Computed values

When C12H16N2O5S [#2] is calculated with r2SCAN+rVV10, the minimum H–N interatomic distance is 1.02 angstrom, the minimum H–O interatomic distance is 1.03 angstrom, the minimum C–H interatomic distance is 1.08 angstrom, the minimum C–O interatomic distance is 1.22 angstrom, the smallest carbon–carbon separation d_min is 1.38 angstrom and the minimum O–S interatomic distance is 1.44 angstrom.
We ran r²SCAN on Al4SiO8 [#12] (at a temperature of 300 K) and found that its phonon frequency below which 50% of the heat is carried is 141 cm-1 and its phonon frequency below which 90% of the heat is carried is 329 cm-1.
When an atomically thin sheet of GeP is calculated with HSEsol, the VBM depth below vacuum is 6.09 eV.
We ran r2SCAN+rVV10 on MgGeAs2(001) (I-42d) deposited on TiNiSn(100) (F-43m) and found that its interface separation energy is 2.38 J m-2, its shortest distance across the interface is 2.23 angstrom and its interface dipole is 0.908 eV.
When Mn4CoNi15 [P4/mmm] is calculated with MACE-MPA-0 (machine-learned potential) (remark: without LO-TO splitting), the highest Γ-point phonon frequency is 265 cm-1.
When La6CBi2N [#225] is calculated with r2SCAN+rVV10, the absorption cross section per unit volume of a small sphere in water from 400 to 700 nm is 16 μm²/μm³ and the absorption cross section per unit volume of a small sphere in water from 700 to 1350 nm is 12 μm²/μm³.
When AgHgSI [#19] is calculated with HSE, the theoretical band gap Eg is 2.56 eV.
When CaCu4Al [#65] is calculated with r²SCAN, the superconducting critical temperature Tc at μ* = 0.10 is 0.25 K and the superconducting critical temperature Tc at μ* = 0.16 is 0.00 K.
When Zr4NiIr [I422] is calculated with r²SCAN, the imaginary dielectric function ε2 (interband only) at 3 eV is 14 and the imaginary dielectric function ε2 (interband only) at 5 eV is 9.8.
When MgAg5Au6 [Cmmm] is calculated with r²SCAN, the density of electronic states at εF is 0.27 per eV per atom.
We ran SevenNet-l3i5 (machine-learned potential) on TiSe2 [#62] (remark: doubtful: it relaxed to a cell whose proportions differ from the given one's by over 8%) and found that its minimum optical phonon frequency ω_min at the Γ point (imaginary modes negative) is 28.37 cm-1.
We ran r²SCAN on Zr4BN [#74] and found that its density of electronic states at εF is 0.34 per eV per atom.
We ran HSE on a (010) slab of Tutton salt Rb2Mn(SO4)2·6H2O (O-terminated, with H beneath, from the bulk band edges) and found that its VBM depth below vacuum is 6.30 eV.
We ran r2SCAN shifted to the HSE06 gap on Ag3GaS3 [#14] and found that its refractive index along the b axis at 589 nm is 2.83, its n(589 nm) nearly ⊥ bc is 2.83 and its refractive index (589 nm, 9° from c) is 3.07.
We ran r²SCAN on ordered Hf0.5Zr1.5N [#164] and found that its average net Bader charge per Hf atom is 0.48 e, its average net Bader charge per Zr atom is 1.16 e and its average net Bader charge per N atom is -1.95 e.
When BaNiO3(11-20) (P63/mmc) grown on CsHgF3(110) (Pm-3m) is calculated with r2SCAN+rVV10 with HSE06 band edges, the ΔEv (film relative to the substrate) is 0.11 eV and the ΔEc (film relative to the substrate) is 0.98 eV.
When ScSi in contact with InAs(100) is calculated with r²SCAN, the interfacial energy is -0.771 J m-2.
We ran r²SCAN on TbCoC2 [Amm2] (remark: metallic, and in good metals electrons carry most of the heat) and found that its Wiedemann–Franz estimate of κe at room temperature is 13 W m-1 K-1, its B/G ratio is 1.76, its longitudinal sound velocity is 6.18 km/s, its shear-wave speed cs is 3.52 km/s, its vm is 3.91 km/s, its Debye temperature TD is 508 K and its κL,min is 1.4 W m-1 K-1.
We ran r2SCAN + SOC on Hf2ZrNiPd3As4 [#6] (remark: The undoped crystal's own electrons and holes change the coefficient by 10 μV/K or more up to 10²⁰ per cm³ at 300 K, up to 10²¹ at 600 K and up to 10²¹ at 900 K, and the second set's often at heavier doping and lower temperature too. Those values, of which some even have their sign reversed, hang on the overlap, and on giving electrons and holes the same relaxation time. r2SCAN can close a real gap. HSE06 gives these bands no gap) and found that its S (undoped, highest-σ direction, 300 K) is -7 uV/K, its S (undoped, highest-σ direction, 600 K) is 12 uV/K, its S (undoped, highest-σ direction, 900 K) is 24 uV/K, its zero-doping Seebeck coefficient at room temperature in the second most conductive principal direction is -15 uV/K, its zero-doping Seebeck coefficient at 600 K in the second most conductive principal direction is -23 uV/K and its zero-doping Seebeck coefficient at 900 K in the second most conductive principal direction is -36 uV/K.
We ran HSE on ordered LiBa0.5Sr0.5Sb [#115] and found that its average volume per atom is 35.9 A^3/atom.
When La4Mg3Ga [#166] (at 1 GPa) is calculated with vdW-DF2, the average volume per atom is 30.8 A^3/atom.
We ran r²SCAN on La3Ge2Si2 [#12] and found that its absorption cross section per unit volume of a small sphere in water from 400 to 700 nm is 15 μm²/μm³ and its absorption cross section per unit volume of a small sphere in water from 700 to 1350 nm is 5.3 μm²/μm³.
When Y2V4Zn3N3 [#15] is calculated with r²SCAN, the minimum V–N interatomic distance is 1.99 angstrom, the minimum Y–N interatomic distance is 2.35 angstrom and the smallest zinc–zinc separation d_min is 2.66 angstrom.
When 2H-MoSe2 is calculated with r2SCAN+rVV10, the energy above the ground-state hull is 6 meV atom⁻¹, the atomization energy per atom is 4.55 eV per atom and the density is 6.72 g cm⁻³. In experiments on MoSe2 (P63/mmc), the cohesive energy is 4.55 eV per atom (heats of formation) and the density is 6.9 g/cm³ (hexagonal, 298 K).